Computed values

Compound	Space group	Functional	Result	experiment
CrSi (chromium monosilicide)	P2₁3	r²SCAN	lowest optical phonon at the zone centre (negative if imaginary) 163.8 cm⁻¹; mean linear thermal expansion coefficient at 300 K 7.412 10⁻⁶/K; mean Grüneisen parameter at 300 K 1.647; heat capacity at constant pressure at 300 K 43.80 J/(mol K); entropy at 298.15 K 42.78 J/(mol K)	linear thermal expansion coefficient = 11.3 10⁻⁶/K (293 to 1043 K), heat capacity = 45.1 J/(mol K) (298 K), standard entropy = 10.46 cal/(mol K) (298 K)
Sb₂Se₃ (antimony triselenide)	P2₁/m	PBEsol	lowest optical phonon at the zone centre (negative if imaginary) 38.90 cm⁻¹; mean linear thermal expansion coefficient at 300 K 19.72 10⁻⁶/K; mean Grüneisen parameter at 300 K 0.974; heat capacity at constant pressure at 300 K 123.60 J/(mol K); entropy at 298.15 K 227.90 J/(mol K)	Sb2Se3 (Pnma): heat capacity = 124.9 J/(mol K) (298.15 K); Sb2Se3 (orthorhombic, Pnma): standard entropy = 212.1 J/(mol K) (298 K)
TiSiC₂	P6₃mc	r²SCAN	lowest optical phonon at the zone centre (negative if imaginary) 107.1 cm⁻¹; mean linear thermal expansion coefficient at 300 K 2.516 10⁻⁶/K; thermal expansion coefficient across the c axis at 300 K 3.618 10⁻⁶/K; thermal expansion coefficient along the c axis at 300 K 0.311 10⁻⁶/K; mean Grüneisen parameter at 300 K 0.629; heat capacity at constant pressure at 300 K 63.60 J/(mol K)	-
Ga₂NAs	R3m	PET-OMAD-S (machine-learned potential)	lowest optical phonon at the zone centre (negative if imaginary) 80.80 cm⁻¹; mean linear thermal expansion coefficient at 300 K 9.399 10⁻⁶/K; thermal expansion coefficient across the c axis at 300 K 15.91 10⁻⁶/K; thermal expansion coefficient along the c axis at 300 K -3.627 10⁻⁶/K; mean Grüneisen parameter at 300 K 1.222; heat capacity at constant pressure at 300 K 87.52 J/(mol K)	-
HfGeS	P4/nmm	PBEsol	lowest optical phonon at the zone centre (negative if imaginary) 92.16 cm⁻¹; mean linear thermal expansion coefficient at 300 K 9.045 10⁻⁶/K; thermal expansion coefficient across the c axis at 300 K 9.968 10⁻⁶/K; thermal expansion coefficient along the c axis at 300 K 7.200 10⁻⁶/K; mean Grüneisen parameter at 300 K 1.664; heat capacity at constant pressure at 300 K 70.14 J/(mol K)	-
SnHf₂SiO₈	C2/m	PET-OMAD-S (machine-learned potential)	lowest optical phonon at the zone centre (negative if imaginary) 65.69 cm⁻¹; mean linear thermal expansion coefficient at 300 K 5.556 10⁻⁶/K; mean Grüneisen parameter at 300 K 1.283; heat capacity at constant pressure at 300 K 222.0 J/(mol K); entropy at 298.15 K 208.0 J/(mol K)	-
Ni₂CuAl	P4/mmm	PET-OMAD-S (machine-learned potential)	lowest optical phonon at the zone centre (negative if imaginary) 182.6 cm⁻¹; mean linear thermal expansion coefficient at 300 K 14.36 10⁻⁶/K; mean Grüneisen parameter at 300 K 2.201; heat capacity at constant pressure at 300 K 93.12 J/(mol K); entropy at 298.15 K 106.48 J/(mol K)	-
MgCdHgS₃	Cm	r²SCAN	lowest optical phonon at the zone centre (negative if imaginary) 34.50 cm⁻¹; mean linear thermal expansion coefficient at 300 K 3.338 10⁻⁶/K; mean Grüneisen parameter at 300 K 0.390; heat capacity at constant pressure at 300 K 137.16 J/(mol K); entropy at 298.15 K 213.06 J/(mol K)	-